DFT-PBEsol predicts that ordered Mg$_{0.25}$Cd$_{0.25}$Hg$_{0.5}$Se (P3m1) (P3m1-ordered, unlike-pair fraction 40%) has an E$_{rel}$ (reference: P3m1 ordering, 20% unlike pairs) of 2.484 meV per atom.